Within r2SCAN+rVV10, cubic RbGeCl₃ is found to have a total magnetic moment of 0.00 μB/formula unit.
orthorhombic Lu₂MnPt₂ intermetallic (space group Cmmm) was studied in DFT (r2SCAN), where its net moment equals 0.00 μB/formula unit.
tetragonal La₂MoO₅ (lanthanum molybdenum oxide) (space group I4/m) was studied in DFT (PBE), where its total magnetic moment per formula unit equals 0.00 μB.
hexagonal CaCsPO₄ (space group P6₃) was studied in r2SCAN+rVV10, where its net moment per formula unit equals 0.00 μB.